Calculated properties

Calculations on MgCuP (Pnma) with r2SCAN + spin-orbit coupling (remark: The undoped crystal's own electrons and holes change the coefficient by 10 μV/K or more up to 10¹⁸ per cm³ at 300 K, up to 10¹⁹ at 600 K and up to 10²⁰ at 900 K, and the second set's often at heavier doping and lower temperature too. Those values, of which some even have their sign reversed, hang on the gap, and on giving electrons and holes the same relaxation time. r2SCAN usually makes a gap too narrow. HSE06 gives these bands a gap of 0.50 eV) yield a relaxation-time-normalized electrical conductivity of the undoped crystal parallel to the a axis at 300 K of 0.033 ×10¹⁸ per Ω m s, a relaxation-time-normalized electrical conductivity of the undoped crystal parallel to the a axis at 600 K of 0.66 ×10¹⁸ per Ω m s, a relaxation-time-normalized electrical conductivity of the undoped crystal parallel to the a axis at 900 K of 2.3 ×10¹⁸ per Ω m s, an intrinsic b-axis conductivity per unit relaxation time (σb/τ) at T = 300 K of 0.079 ×10¹⁸ per Ω m s, an intrinsic b-axis conductivity per unit relaxation time (σb/τ) at T = 600 K of 1.4 ×10¹⁸ per Ω m s and an intrinsic b-axis conductivity per unit relaxation time (σb/τ) at T = 900 K of 4.4 ×10¹⁸ per Ω m s.
Calculations on holes in Ca12Al14O33 (I-4) with HSE06 + spin-orbit coupling (remark: The holes are so heavy that they may hop rather than move in bands, which the calculation assumes) yield a Seebeck coefficient at 600 K and a carrier concentration of 1e+18 cm⁻³ of 728 μV K⁻¹, a Seebeck coefficient at 600 K and a carrier concentration of 1e+19 cm⁻³ of 530 μV K⁻¹ and a Seebeck coefficient at 600 K and a carrier concentration of 1e+20 cm⁻³ of 330 μV K⁻¹.
With PBEsol, we obtain for AlTaTiN (No. 187) (remark: without LO-TO splitting) a highest optical phonon frequency at Γ of 593 cm^-1.
With r2SCAN+rVV10, we obtain for Pu₂AcRb₃Te₆ (No. 12) a total magnetic moment per atom of 0.8 μB per atom.
With r2SCAN + spin-orbit coupling, we obtain for VCa₃N₃ (No. 63) (remark: The undoped crystal's own electrons and holes change the coefficient by 10 μV/K or more up to 10¹⁹ per cm³ at 900 K, and the second set's often at heavier doping and lower temperature too. Those values hang on the gap, and on giving electrons and holes the same relaxation time. r2SCAN usually makes a gap too narrow. HSE06 gives these bands a gap of 1.89 eV) an intrinsic σ/τ at 600 K of 0.00078 ×10¹⁸ per Ω m s and an intrinsic σ/τ at 900 K of 0.036 ×10¹⁸ per Ω m s.
Calculations on YbBa₂SeO₆ (No. 225) with r²SCAN yield an energy above the convex hull of 101 meV per atom, a cohesion energy of 4.97 eV per atom, a crystallographic density Dx of 7.31 g/cc and a formation energy with SOC of -2.415 eV per atom.
With r²SCAN, we obtain for BaBiO₅As (No. 2) (calculated at 300 K) an intragranular κ_lat along the a axis (grain size 100 nm) of 1.7 W/(m K), a b-axis lattice thermal conductivity of a single 100 nm grain of 2.1 W/(m K) and a c-axis lattice thermal conductivity of a single 100 nm grain of 1.5 W/(m K).
Calculations on Na4AuSn (Fmmm) with r²SCAN yield a real permittivity ε′ at 633 nm of 2.1 and an Im(ε) at 633 nm of 11.
With PET-OMat-S (machine-learned potential), we obtain for CuIr₂Sc₃ (No. 65) a modulus of rigidity (Hill average) of 54.06 GPa, a VRH Young's modulus of 142.4 GPa, a ν (Hill average) of 0.317, a longitudinal acoustic velocity (polycrystalline average) of 4.609 km/s, a vt (polycrystal) of 2.386 km/s and an elastic Debye temperature θD of 309.3 K.
Calculations on IrMg₄Ge (No. 15) with r²SCAN yield a crystallographic density Dx of 4.87 g/cc.
Calculations on the 121Sb Mössbauer spectrum of ZnIn2SnSb4 (I-42m) with r2SCAN+rVV10 yield a chemical isomer shift of antimony with respect to InSb of 0.24 mm/s, a Sb quadrupole coupling constant of -8.16 mm/s, an EFG tensor eigenvalue Vzz for Sb of 18.6 ×10²¹ V/m² and an EFG asymmetry parameter η at the Sb site of 0.53.
Calculations on a neutral N vacancy in AlSiCN (No. 156) (at the N-rich extreme) with r²SCAN yield an unrelaxed E_form of 6.30 eV and a net moment change of 1 μ_B.
Calculations on a neutral Ge vacancy in Ni₈GeSi₇ (No. 2) (at the Ge-rich extreme) with r²SCAN yield an unrelaxed E_form of 1.58 eV and a net moment change of 0.0 μ_B.
With r²SCAN, we obtain for CaNi2Si (Pmmn) a mean density of states in a window of roughly ±0.2 eV centred on EF of 0.399 states/eV per atom.
Calculations on electron carriers in johachidolite (AlCaB₃O₇) with r2SCAN + spin-orbit coupling yield a peak relaxation-time-normalized power factor at 300 K of 4.1 ×10¹⁰ W/(m K² s), a peak relaxation-time-normalized power factor at 600 K of 12 ×10¹⁰ W/(m K² s) and a peak relaxation-time-normalized power factor at 900 K of 23 ×10¹⁰ W/(m K² s).
Calculations on Mg₂Ba (No. 227) with r²SCAN yield a Mg–Mg nearest-neighbor distance of 3.31 Å and a distance between the nearest barium and magnesium atoms of 3.88 Å.